r2SCAN predicts that Sc3SiN2(10-11) in P6_3/mmc has a surface energy of 1.63 J/m2. r²SCAN+rVV10 predicts that phosphorus(10-2) in P-1 has a surface energy of 0.13 J/m2. r²SCAN+rVV10 gives fluorine(111) in Cmce a surface energy of 0.10 J/m2. r2SCAN gives Ba2MgTaO6(311) in Fm-3m (alternate slab termination) a surface energy of 1.23 J/m2. PET-MAD-S 1.6 (machine-learned potential) gives Pd3As2(010) in Ibam (thickness t = 10.2 Å) a surface energy of 0.69 J/m2. r²SCAN+rVV10 predicts that Te17Se12(11-1) in P1 (remark: may be polar) has a surface energy of 0.22 J/m2. r2SCAN gives U2Co2In(110) in P4/mbm (outermost layer half a layer of In, subsurface U) a surface energy of 1.46 J/m2. PET-OMAD-S (machine-learned potential) predicts that MgLaAgSi2(100) in I-4m2 (thickness t = 6.4 Å) has a surface energy of 1.17 J/m2. r²SCAN+rVV10 predicts that KThPa2O3N3(001) in C2/m (remark: may be polar) has a surface energy of 0.85 J/m2. PBEsol gives BaCoRhGe2(100) in I-4m2 (thickness t = 4.1 Å) a surface energy of 1.31 J/m2. PBEsol gives YPt2Cu2(100) in I4/mmm (thickness t = 7.5 Å) a surface energy of 1.61 J/m2. HSE06 predicts that the (10-10) surface of CoNiGe in P-62m (5.7 Å film) (remark: doubtful: it includes the strain energy of another functional's geometry) has a surface energy of 0.49 J/m2. PBEsol predicts that Mo2RuCu(110) in P4mm (thickness t = 9.0 Å) has a surface energy of 2.21 J/m2. r²SCAN+rVV10 gives TiSeS(11-20) in R3m a surface energy of 0.93 J/m2. r2SCAN gives A15 Mo3Al(321) in Pm-3n a surface energy of 3.20 J/m2. r2SCAN predicts that Mn6AlSi(001) in P4/mmm has a surface energy of 2.06 J/m2. r²SCAN+rVV10 predicts that the (100) surface of BiSbS3 in Pnma has a surface energy of 0.25 J/m2. r2SCAN gives the (103) surface of V7Ir in I4/mmm a surface energy of 3.10 J/m2. r2SCAN gives ordered LiTa0.5Nb0.5O2(100) in Pmma a surface energy of 1.13 J/m2. r2SCAN predicts that Bi2(CN2)3(11-20) in R-3c has a surface energy of 0.25 J/m2. r²SCAN+rVV10 predicts that AgCu2AsTe4(110) in I-42m has a surface energy of 0.41 J/m2. r2SCAN predicts that the (10-10) surface of ZrCoGa in P-62m (7.9 Å film) has a surface energy of 2.05 J/m2. HSE06 predicts that Mg3Rh2NiIn3(10-10) in P-62m (thickness t = 13.1 Å) (remark: doubtful: it includes the strain energy of another functional's geometry) has a surface energy of 1.30 J/m2. PBEsol predicts that VGaO3(10-10) in P6_3/mmc (thickness t = 10.9 Å) (remark: doubtful: this method may have relaxed the cell to another structure than the given one) has a surface energy of 0.95 J/m2. r2SCAN predicts that NaLuTi2O6(010) in Pmc2_1 has a surface energy of 1.17 J/m2. PBEsol predicts that Nd3B2N4(121) in Immm has a surface energy of 1.26 J/m2. r2SCAN predicts that ordered In0.875Ga0.125Se(0001) in P6_3mc has a surface energy of 0.03 J/m2. r²SCAN+rVV10 gives K3TaTe4(111) in I-43m a surface energy of 0.36 J/m2. r²SCAN+rVV10 predicts that GaS2(11-1) in P-1 (outermost layer S, subsurface Ga) has a surface energy of 0.34 J/m2. r2SCAN predicts that Pb3TiO5(100) in P2_1 has a surface energy of 0.38 J/m2. r2SCAN predicts that iron diboride(10-10) in P6_3/mmc (thickness t = 9.6 Å) (remark: doubtful) has a surface energy of 2.14 J/m2. r2SCAN predicts that the (0001) surface of Mn10Pb3Sn3 in P-62m has a surface energy of 0.65 J/m2.